First-principles data

According to hybrid DFT (HSE06), Rb3PuF6 (P21/c, #14) has a calculated energy band gap of 3.49 eV. At the sX-LDA level, MgPb3S3Se (R3m, #160) shows a calculated energy band gap of 0.45 eV. According to hybrid DFT (HSE06), Rb2NaGaI4 (P2/m, #10) (at p = 4 GPa) has a calculated energy band gap of 3.46 eV. At the r2SCAN+U level, Sr7Cu16ZnO24 (P1) shows a calculated energy band gap of 1.53 eV.